wurtzite ZnTe (space group P63mc) by PET-MAD-S 1.6+D3(BJ) (machine-learned potential) => cell volume (Z = 2) 111.9 Å³, volume per atom 27.97 Å³
Sr<sub>2</sub>Ir<sub>3</sub>Rh intermetallic (space group R-3m, rhombohedral) by DFT (PBEsol) => conventional cell volume (hexagonal axes, 18 atoms) 333.9 Å³
Tl<sub>2</sub>HfCl<sub>4</sub>Br<sub>2</sub> (space group C2/m, monoclinic) by vdW-DF-C09 => volume of the conventional unit cell 496.7 Å³, number of formula units Z 2, volume per atom 27.59 Å³
Li3NbO4 (space group P-1) by r2SCAN meta-GGA => cell volume V 177.8 Å³, number of formula units Z 2
Hf<sub>2</sub>ZrC<sub>2</sub>N (space group I4mm, tetragonal) by DFT (PBE) => volume of the conventional unit cell 149.1 Å³, number of atoms in the cell 12
Ca2C3 (space group C2/m) by r2SCAN+rVV10 => volume of the conventional unit cell 144.0 Å³, number of atoms in the cell 10, volume per atom 14.40 Å³
CaFeSi<sub>2</sub>O<sub>6</sub> (space group C2/c, monoclinic) by PBE0 => unit cell volume (Z = 4) 454.4 Å³
SnGe<sub>4</sub>Si (space group Imm2, orthorhombic) by DFT (PBE) => unit cell volume 305.1 Å³, number of atoms in the cell 12
Hg<sub>3</sub>SSe<sub>2</sub> (space group P31m, trigonal) by r2SCAN meta-GGA => unit cell volume 340.4 Å³, number of formula units Z 2
gallium tin selenide (GaSnSe<sub>3</sub>) (space group Cmc2<sub>1</sub>, orthorhombic) by r2SCAN+rVV10 => volume of the unit cell (Z = 4) 528.6 Å³
FeTiO<sub>3</sub> (iron titanium trioxide) (space group Cc, monoclinic) by r2SCAN+U => cell volume (Z = 4) 210.6 Å³, volume per atom 10.53 Å³
vanadium molybdenum oxide (V<sub>3</sub>Mo<sub>2</sub>O<sub>12</sub>) (space group Pbcn, orthorhombic) by r2SCAN meta-GGA => unit cell volume (Z = 4) 1072 Å³
Pb<sub>4</sub>Cd<sub>2</sub>Se<sub>5</sub>Te (space group P-3m1, trigonal) by r2SCAN+SOC => volume of the conventional unit cell (12 atoms) 335.8 Å³, volume per atom 27.98 Å³
Sc<sub>4</sub>BiTe<sub>2</sub>S (space group Pmmm, orthorhombic) by r2SCAN meta-GGA => cell volume (8 atoms) 191.9 Å³
MgZnGeO<sub>4</sub> (space group Cm, monoclinic) by WC => unit-cell volume 335.2 Å³, number of atoms in the cell 28, volume per atom 11.97 Å³
Ba4Au3Ge20 (space group Pm-3n) by rev-vdW-DF2 => volume of the unit cell 1290 Å³, number of atoms in the cell 54, volume per atom 23.89 Å³
potassium lead selenide (KPb<sub>3</sub>Se<sub>4</sub>) (space group Pm-3m, cubic) by r2SCAN meta-GGA => unit cell volume 232.4 Å³, number of atoms in the cell 8
double perovskite strontium magnesium molybdenum oxide (space group I4/m, tetragonal) by HSE06 hybrid DFT => unit cell volume 244.7 Å³, number of atoms in the cell 20
B2 ScAu by PET-OMAD-S (machine-learned potential) => unit cell volume (Z = 1) 37.72 Å³, volume per atom 18.86 Å³
Cs<sub>4</sub>NaLiB<sub>2</sub>P<sub>4</sub> (space group Cm, monoclinic) by DFT (PBEsol) => volume of the conventional unit cell 708.2 Å³, number of formula units Z 2, volume per atom 29.51 Å³
indium gallium phosphide (InGa<sub>2</sub>P<sub>3</sub>) (space group Imm2, orthorhombic) by MACE-MPA-0 (machine-learned potential) => volume of the unit cell (Z = 2) 273.1 Å³
V5Au (space group Cmmm) by DFT (PBEsol) => volume of the unit cell (12 atoms) 162.4 Å³
Li2ZnCdIn2Se6 (space group P1) by PET-OMAD-S (machine-learned potential) => volume of the unit cell (12 atoms) 306.1 Å³
ZrPt2Zn (space group P4/mmm) by HSE06 hybrid DFT => unit cell volume 65.23 Å³, number of atoms in the cell 4, volume per atom 16.31 Å³
potassium sodium lithium phosphide (K<sub>8</sub>NaLi<sub>3</sub>P<sub>4</sub>) (space group Imm2, orthorhombic) by r2SCAN meta-GGA => volume of the unit cell 900.6 Å³, number of atoms in the cell 32
ZnO (space group P42/mnm) by r2SCAN meta-GGA => conventional cell volume (8 atoms) 99.39 Å³
rocksalt strontium monoselenide (space group Fm-3m, cubic) by DFT-LDA => volume of the unit cell 230.9 Å³, number of formula units Z 4, volume per atom 28.86 Å³
niobium cobalt arsenide (Nb<sub>2</sub>Co<sub>3</sub>As<sub>6</sub>) (space group C2/m, monoclinic) by r2SCAN+rVV10 => cell volume V (Z = 2) 339.5 Å³
Tl3Pr3HfS8 (space group R-3m) by r2SCAN+rVV10 => volume of the conventional unit cell (hexagonal axes) 1288 Å³, number of formula units Z 3
Ba2CuTeO6 (space group #12) by DFT (PBE) (remark: it relaxed far from the starting structure) => cell volume (40 atoms) 605.6 Å³
Pt<sub>2</sub>Ga<sub>3</sub> intermetallic (space group P-3m1, trigonal) by PET-OMat-S (machine-learned potential) => unit-cell volume (Z = 1) 85.22 Å³, volume per atom 17.04 Å³
LaAsS<sub>4</sub> (space group P2<sub>1</sub>/m, monoclinic) by rev-vdW-DF2 => unit-cell volume (12 atoms) 309.4 Å³